First-principles data

compound & symmetry & method & result \\
\hline
Mg$_{4}$Ag$_{5}$Sn & P4/mmm & r²SCAN & mean Bader basin volume (Mg) 6.3 Å³; mean Bader basin volume (Ag) 27.7 Å³; mean Bader basin volume (Sn) 23.5 Å³ \\
(10$\bar{1}$3) Hf$_{2}$Ti$_{3}$N$_{4}$ surface & P$\bar{3}$m1 & r2SCAN+rVV10 & surface energy 1.96 J/m² \\